Simulation summary

With PBEsol, we obtain for Mn2Ga2Si in P-3m1, no. 164 a current-weighted average electron MFP ⟨ℓ⟩ at 300 K of 3.7 nm and a current spin polarization (majority spin positive) of 6 %.
With PBEsol, we obtain for MgMnPt6 in P4/mmm, no. 123 a current-weighted average electron MFP ⟨ℓ⟩ at 300 K of 7.8 nm and a current spin polarization (majority spin positive) of 7 %.
Calculations on UPdAs2 in P4/nmm, no. 129 with PBEsol yield a current-weighted average electron MFP ⟨ℓ⟩ at 300 K of 6.9 nm and a current spin polarization (majority spin positive) of -51 %.